DFT results

Compound & Space group & Method & Energy above hull (E_hull) [meV atom⁻¹] & Cohesive energy per atom [eV atom⁻¹] & Total DOS at the Fermi energy [per eV per atom] & Band value of the electronic specific heat coefficient [mJ/(mol K²)] & ρ_calc [g/cc] & Formation energy with SOC [eV atom⁻¹] \\
\hline
orthorhombic Ba3In2Sn2 & Immm & r2SCAN & 18 & 3.24 & 0.35 & 5.81 & 5.42 & -0.751 \\